DFT results

Compound, Space group, Method, Result
Mn2AgF6, No. 150, PBE+U, unit cell volume (27 atoms) 370.4 Å³
LiCuHgI4, No. 16, PBEsol, cell volume 226.0 Å³; number of atoms in the cell 7